formula	symmetry	theory	result
SrGa$_{2}$PaI$_{8}$	#10	r2SCAN+rVV10	I 5p electron count per atom (filled states) 5.3; DOS-weighted average of E − E$_{VBM}$ over occupied I 5p states -2.56 eV
V4W3Ru	Pmmm	r²SCAN	V 3d electron count per atom (filled states) 3.9; normalized first moment of the occupied V 3d projected density of states about E$_{F}$ -2.01 eV; W 5d electron count per atom (filled states) 5.1; normalized first moment of the occupied W 5d projected density of states about E$_{F}$ -2.43 eV; Ru 4d electron count per atom (filled states) 7.3; normalized first moment of the occupied Ru 4d projected density of states about E$_{F}$ -3.20 eV
TlSbP2S6	P21	r2SCAN+rVV10	P 3p electron count per atom (filled states) 2.9; S 3p electron count per atom (filled states) 4.5; DOS-weighted average of E − E$_{VBM}$ over occupied S 3p states -2.51 eV
C$_{6}$H$_{8}$CaN$_{2}$O$_{8}$S$_{2}$	#2	r2SCAN+rVV10	C 2p electron count per atom (filled states) 2.2; DOS-weighted average of E − E$_{VBM}$ over occupied C 2p states -5.34 eV; O 2p electron count per atom (filled states) 4.9; DOS-weighted average of E − E$_{VBM}$ over occupied O 2p states -3.42 eV; N 2p electron count per atom (filled states) 3.5; DOS-weighted average of E − E$_{VBM}$ over occupied N 2p states -3.79 eV
Ac$_{3}$PN$_{5}$	#140	r²SCAN	N 2p electron count per atom (filled states) 3.9; normalized first moment of the occupied N 2p projected density of states about E$_{F}$ -2.22 eV
Fr$_{2}$BiCuCl$_{6}$	#225	r2SCAN+rVV10	Bi 6s electron count per atom (filled states) 2.0; DOS-weighted average of E − E$_{VBM}$ over occupied Bi 6s states -10.79 eV; Bi 6p electron count per atom (filled states) 1.9; Cu 3d electron count per atom (filled states) 9.8; DOS-weighted average of E − E$_{VBM}$ over occupied Cu 3d states -0.99 eV; Cl 3p electron count per atom (filled states) 5.6
W2Al5	P4/mbm	r²SCAN	W 5d electron count per atom (filled states) 5.3; normalized first moment of the occupied W 5d projected density of states about E$_{F}$ -2.72 eV; Al 3p electron count per atom (filled states) 2.1; normalized first moment of the occupied Al 3p projected density of states about E$_{F}$ -3.90 eV
A15 V$_{3}$Si	-	r²SCAN	V 3d electron count per atom (filled states) 4.0; normalized first moment of the occupied V 3d projected density of states about E$_{F}$ -1.54 eV; Si 3p electron count per atom (filled states) 3.2; normalized first moment of the occupied Si 3p projected density of states about E$_{F}$ -3.52 eV
Nb$_{7}$W	#139	r²SCAN	Nb 4d electron count per atom (filled states) 4.2; normalized first moment of the occupied Nb 4d projected density of states about E$_{F}$ -1.71 eV; W 5d electron count per atom (filled states) 4.9; normalized first moment of the occupied W 5d projected density of states about E$_{F}$ -1.89 eV
Sr$_{2}$Pt$_{5}$Si$_{4}$	#69	r²SCAN	Pt 5d electron count per atom (filled states) 9.0; normalized first moment of the occupied Pt 5d projected density of states about E$_{F}$ -4.34 eV; Si 3p electron count per atom (filled states) 3.0; normalized first moment of the occupied Si 3p projected density of states about E$_{F}$ -4.28 eV
La$_{3}$Co$_{2}$Ga$_{4}$	#12	r²SCAN	La 5d electron count per atom (filled states) 2.2; normalized first moment of the occupied La 5d projected density of states about E$_{F}$ -2.18 eV; La 4f electron count per atom (filled states) 0.2; normalized first moment of the occupied La 4f projected density of states about E$_{F}$ -1.33 eV; Co 3d electron count per atom (filled states) 7.8; normalized first moment of the occupied Co 3d projected density of states about E$_{F}$ -2.07 eV
RbKMn2Br6	C2/c	r2SCAN+U+rVV10	Rb 4p electron count per atom (filled states) 6.0; DOS-weighted average of E − E$_{VBM}$ over occupied Rb 4p states -9.22 eV; K 3p electron count per atom (filled states) 6.0; DOS-weighted average of E − E$_{VBM}$ over occupied K 3p states -11.56 eV; Mn 3d electron count per atom (filled states) 5.2; DOS-weighted average of E − E$_{VBM}$ over occupied Mn 3d states -2.79 eV